Within r2SCAN+rVV10, Ni2Te4I in R-3m is found to have an interlayer sliding barrier of 6.94 meV/Å².
Within r2SCAN+rVV10, Ta2VSe2S4 in C2/m is found to have an interlayer sliding barrier of 2.75 meV/Å² and a sliding energy barrier (higher value if there are two interlayer gaps) of 2.75 meV/Å².